Formula  Space group  Theory  Result
Y4C7  No. 14  r2SCAN  Y phonon band center 164 1/cm; C phonon band center 617 1/cm
IrNiCoV  No. 47  r2SCAN+SOC  Ni orbital moment for magnetization along the c axis 0.004 μ_B